At the optB88-vdW level, ZrSnCl$_6$ in P$\bar{3}$1m shows a unit cell volume (8 atoms) of 239.4 Å³.